orthorhombic BaNdAgS3 (Cmcm) by r2SCAN+rVV10 => cell volume per atom 25 Å^3/atom
rhombohedral KNaSnPbBr6 (R3) by DFT-LDA => conduction-band effective mass 0.59 m_e
rhombohedral LaAuSbS (R-3m) by r2SCAN+rVV10 => density of states at the Fermi energy 0.26 per eV per atom
Mg4P6ON12 (I-43m) by r2SCAN meta-GGA => vibrational contribution to the free energy at 50 K 108 meV atom⁻¹, vibrational contribution to the free energy at 100 K 107 meV atom⁻¹, vibrational contribution to the free energy at 200 K 103 meV atom⁻¹, vibrational contribution to the free energy at 298 K 95 meV atom⁻¹, vibrational contribution to the free energy at 600 K 40 meV atom⁻¹, vibrational contribution to the free energy at 1000 K -81 meV atom⁻¹
Rb3ThNp3Se8 (C2/m) by r2SCAN+rVV10 => cell volume per atom 35 Å^3/atom
PrSc3(BO3)4 (C2/c) by r2SCAN meta-GGA (remark: 4f levels left out) => dE_g/dP 27.1 meV/GPa, theoretical bandgap volume deformation potential αV -4.07 eV, theoretical direct band gap deformation potential ∂Eg,dir/∂ln V -4.88 eV, bulk modulus under hydrostatic loading 150 GPa
Ge-for-Ga or Ge-for-In substitution at the heterointerface of In0.5Ga0.5P on (001)-oriented GaAs, incorporated dose: 0.78x10^14 at/cm2 by r2SCAN meta-GGA => E_seg (relative to bulk GaAs) -0.03 eV, E_seg (relative to bulk In0.5Ga0.5P) -0.14 eV
trigonal PbAs2O6 (P-31m), pressurized to 7.5 GPa by DFT-LDA => theoretical band-gap energy 2.1 eV
orthorhombic Sr3MnAs3 (Pnma) by r2SCAN+rVV10 => magnetization 0.24 T, spin polarization of the density of states at the Fermi level 100 %
tetragonal Au7GaBi2 (P-4m2) by r2SCAN meta-GGA => cell volume per atom 21 Å^3/atom
Bi2Ti4O11 (C2/m), Cu on Bi's site by r2SCAN, against HSE06's band edges => acceptor energy level EA measured from the top of the valence band 0.43 eV, deepest defect level measured from the nearest band edge 1.44 eV
orthorhombic HfMoB2 (Amm2) by r2SCAN meta-GGA => bulk elastic modulus 256 GPa
rhombohedral La4O5 (R-3m) by r2SCAN meta-GGA => net spin moment 0.0 μB per atom
CsNaPdSi2 (P-6m2) by r2SCAN meta-GGA => cell volume per atom 37 Å^3/atom
Li4NiAl4Si4 (P-43m) by r2SCAN meta-GGA => theoretical band-gap energy 0.0 eV
tetragonal ZrIr2SiGe (I4mm) by PET-OMat-S (machine-learned potential) => bulk elastic modulus 185 GPa
B20 PtAl (P213) by PBEsol with spin–orbit coupling => unscreened plasma frequency 2.5 eV, rms electron speed at EF 0.45 ×10⁶ m/s, electron–phonon coupling-weighted log-average phonon energy ħω_log 16 meV, ħω̄_2 23 meV, λ⟨ω²⟩ 88 meV², phonon energy at which the cumulative electron-phonon coupling λ(ω) reaches half its total 13 meV
monoclinic BiSb5 (Cc) by r2SCAN+rVV10 => Vzz(Bi) -6.42 ×10²¹ V/m², asymmetry parameter of the electric field gradient at Bi 0.58, unsigned quadrupole coupling constant (QCC) of Bi 65.5 MHz, highest Bi NQR frequency 10.6 MHz
SnS2 (R-3m), -1.6% biaxial strain in the (0001) plane by PET-MAD-S 1.6+D3(BJ) (machine-learned potential) => min. optical phonon freq. at Γ (imag. as negative) 22.00 cm-1
trigonal Ca3Mg2Cu2P4 (P-3m1) by r2SCAN meta-GGA => cell volume per atom 20 Å^3/atom
monoclinic Ca8AuZn2 (C2/m) by r2SCAN meta-GGA => bulk modulus under hydrostatic loading 25.3 GPa
Ca5Cu4 (P21/c) by r2SCAN meta-GGA => plasma energy 2.90 eV, rms band velocity at the Fermi level 4.09 ×10⁵ m/s, ρλ 25.3 ×10⁻¹⁶ Ω m², ωp,min 2.79 eV, max. plasma freq. 3.10 eV, ρ0λ along the best axis 22.6 ×10⁻¹⁶ Ω m²
triclinic CsPuHCl6 (P1) by r2SCAN+U => occupied H 1s band center relative to the valence band maximum -5.51 eV, Cl 3p PDOS per atom integrated over occupied states 5.4, occupied Cl 3p band center relative to the valence band maximum -1.34 eV
tetragonal CaY2Zn (P4/mmm) by r2SCAN meta-GGA => Fermi-level DOS projected onto Ca 3d orbitals (per eV per Ca atom) 0.21, Fermi-level DOS projected onto Y 4d orbitals (per eV per Y atom) 0.78, Fermi-level DOS projected onto Zn 3d orbitals (per eV per Zn atom) 0.022